Calculations on a freestanding sheet of C (No. 69) (number of layers: 1) with optB88-vdW yield a cleavage energy of 0.44 J/m². Calculations on a freestanding sheet of BiTeI (No. 156) (number of layers: 2) with PET-OMAD-S+D3(BJ) (machine-learned potential) yield a cleavage energy of 0.52 J/m². Calculations on a freestanding sheet of In2Te5 (No. 36) (number of layers: 1) with r2SCAN+D3(BJ) yield a cleavage energy of 0.30 J/m². Calculations on a freestanding sheet of 1T-Nb2CS2 (No. 164) (number of layers: 1) with PBE+D3(BJ) yield a cleavage energy of 0.59 J/m².